Calculated properties

crystal  symmetry  case  theory  remark  formation energy from the elements [eV per atom]  measured
L12 TiNi3  Pm-3m  -  MS1  doubtful: it includes the strain energy of another functional's geometry  -0.47  TiNi3 (D024, P63/mmc): formation enthalpy -140 kJ/mol
perovskite NdVO3  -  -  r²SCAN  -  -3.24  -
NbRhGa2  P4/mmm  -  r²SCAN  -  -0.51  -
VW2C2  Immm  -  PBEsol  -  -0.22  -
V2CS2  P-3m1  ultrathin sheet, 1-layer slab  LDA  doubtful: it includes the strain energy of another functional's geometry  -0.91  -
tricopper silicide  P63/mmc  -  r²SCAN  -  -0.02  Cu3Si (phase not stated): formation enthalpy -13.6 kJ/mol
Nb2NiSe4  C2/m  -  r²SCAN  -  -0.82  -
ordered Be2GaGe1.5Si0.5N5  P21  -  r2SCANh  -  -0.87  -